DFT results

## LuNbO4 [F-43m]
r2SCAN+D3(BJ) results
unit cell volume: 737.0 Å³
number of atoms in the cell: 24

## Cd4S3Se [I4/mmm]
HISS results
unit cell volume (16 atoms): 331.6 Å³

## tetragonal TiCoAgAl [P4mm]
WC results
unit cell volume (Z = 1): 56.44 Å³
volume per atom: 14.11 Å³

## monoclinic Al5BN3P3 [Cm]
DFT (PBE) results
unit cell volume (24 atoms): 340.6 Å³
volume per atom: 14.19 Å³

## YLuO3 [P63/mmc]
PET-MAD-S 1.6 (machine-learned potential) results
unit cell volume: 145.7 Å³
number of formula units Z: 2

## trigonal Ca3Cd2Cu2As4 [P-3m1]
DFT (r2SCAN) results
unit cell volume: 238.4 Å³
number of atoms in the cell: 11
volume per atom: 21.67 Å³

## tetragonal PbCdTe2 [I4/mcm]
DFT (PBE) results
unit cell volume (Z = 4): 490.2 Å³

## tetragonal SrCdO2 [P4/mmm]
vdW-DF2 results
unit cell volume (Z = 1): 66.05 Å³
volume per atom: 16.51 Å³

## CuNiGa4S8 [C2]
DFT (r2SCAN) results
unit cell volume (28 atoms): 566.4 Å³
volume per atom: 20.23 Å³

## orthorhombic Ni4Ta2O9 [Pbcn]
DFT (r2SCAN) results
unit cell volume: 631.2 Å³
number of formula units Z: 4

## orthorhombic Cd2SiO4 [Fddd]
DFT (r2SCAN) results
unit cell volume: 700.6 Å³
number of formula units Z: 8

## BaLaIr2Ge2 [P4mm]
hybrid DFT (HSE06) results
remark: doubtful: it relaxed to a cell whose proportions differ from the given one's by over 8%
unit cell volume (Z = 1): 153.1 Å³
volume per atom: 25.52 Å³

## triclinic K4PaO5 [P-1]
DFT (r2SCAN) results
unit cell volume (Z = 2): 367.8 Å³

## trigonal Ga2AlN3 [P3m1]
DFT (PBEsol) results
unit cell volume (6 atoms): 66.41 Å³

## Tb3Ir3Ga8 [Immm]
DFT (r2SCAN) results
unit cell volume: 502.3 Å³
number of formula units Z: 2

## orthorhombic CSi3O8 [Fmm2]
DFT (PBE) results
unit cell volume (48 atoms): 764.6 Å³

## monoclinic Zn4CdHgS6 [Pm]
DFT (PBEsol) results
unit cell volume (Z = 1): 252.7 Å³

## Li3NbO4 [Imm2]
WC results
unit cell volume: 301.2 Å³
number of atoms in the cell: 16
volume per atom: 18.83 Å³

## orthorhombic Hf4NbMoN6 [Amm2]
hybrid DFT (HSE06) results
unit cell volume (24 atoms): 266.4 Å³

## cubic Fr2TlScCl6 [Fm-3m]
hybrid DFT (HSE06) results
unit cell volume: 1404 Å³
number of formula units Z: 4

## orthorhombic Sn2HfTiO6 [Amm2]
PW91 results
unit cell volume: 278.7 Å³
number of formula units Z: 2
volume per atom: 13.94 Å³

## rhombohedral Bi3Po2Te2 [R-3m]
r2SCAN+rVV10 results
unit cell volume (hexagonal axes, 21 atoms): 747.8 Å³

## orthorhombic Pt4Pd5Zn [Pmmm]
DFT (PBEsol) results
unit cell volume (Z = 1): 145.9 Å³

## orthorhombic ScCrB4 [Pbam]
DFT (r2SCAN) results
unit cell volume: 215.5 Å³
number of formula units Z: 4